{"compound": "Ga₂InScSe₆", "space_group": "P-3m1", "system": "neutral native indium interstitial, cell size N_atoms = 40", "method": "r2SCAN", "electronic DOS in a window of about ±0.4 eV centered on the Fermi energy [states/eV per atom]": 0.149}
{"compound": "PtRh₃", "space_group": "Pm-3m", "method": "rev-vdW-DF2", "electronic DOS in a window of about ±0.4 eV centered on the Fermi energy [states/eV per atom]": 1.565, "enthalpy of mixing ΔH_mix with respect to pure Fm-3m platinum and Fm-3m rhodium [meV/atom]": -21.20}
{"compound": "C₄Hf₃Ta", "space_group": "Pm-3m", "method": "PBE", "remark": "doubtful", "electronic DOS in a window of about ±0.4 eV centered on the Fermi energy [states/eV per atom]": 0.197}
{"compound": "S₃Sn₄Te₅", "space_group": "Pm", "system": "constrained to the W₄S₃Te₅ lattice", "method": "r²SCAN+D3(BJ)", "electronic DOS in a window of about ±0.4 eV centered on the Fermi energy [states/eV per atom]": 0.355}